DFT results

| Formula | Symmetry | Theory | Electron band mass [m_0] |
|---|---|---|---|
| ordered Cs₀.₅Li₀.₅YS₂ | Cmcm | r2SCAN+rVV10 | 0.58 |
| Ba2SrZr2PbO9 | P-3m1 | HSE | 0.67 |
| C₈H₈BrNO₂ | P2₁ | r2SCAN+rVV10 | 5.00 |
| PuCa₂NaO₆ | P2₁/c | r²SCAN | 20.00 |